Rb5H3Cl2 (space group C2/m) by DFT-HSE06 => unit cell volume (20 atoms) 627.1 Å³, volume per atom 31.36 Å³
2H-LiTaS2 (space group P63/mmc) by BEEF-vdW => unit cell volume 126.2 Å³, number of atoms in the cell 8